Computed values

At the HSE06 hybrid DFT level, KNbTeO$_6$ [Ima2] shows a calculated minimum vertical gap between the valence and conduction bands of 4.43 eV, a calculated band gap including spin-orbit coupling of 4.16 eV and a calculated direct gap E$_g$,dir with spin-orbit coupling included of 4.43 eV.
According to HSE06 hybrid DFT, Cs6CaF8 [R-3] has a calculated minimum vertical gap between the valence and conduction bands of 7.33 eV and a calculated band gap including spin-orbit coupling of 7.33 eV.
According to HSE06 hybrid DFT, PuP$_2$O$_6$F$_2$ [C2/m] has a calculated minimum vertical gap between the valence and conduction bands of 3.20 eV.
At the HSE06 hybrid DFT level, Na2TlAgBr6 [R3] shows a calculated minimum vertical gap between the valence and conduction bands of 1.34 eV, a calculated band gap including spin-orbit coupling of 1.33 eV and a calculated direct gap E$_g$,dir with spin-orbit coupling included of 1.33 eV.